First-principles data

## rhombohedral Hf₂OsTe₂ (R3m, no. 160)
r2SCAN+rVV10 results
magnetic moment: 0.00 μB per formula unit